Computed values

NbTcO4 (space group I41md); DFT-r2SCAN; Nb 4d orbital occupancy per atom: 2.7; normalized first moment of the occupied Nb 4d projected density of states about the VBM: -5.03 eV; Tc 4d orbital occupancy per atom: 5.0; normalized first moment of the occupied Tc 4d projected density of states about the VBM: -3.19 eV; O 2p orbital occupancy per atom: 4.9; normalized first moment of the occupied O 2p projected density of states about the VBM: -4.80 eV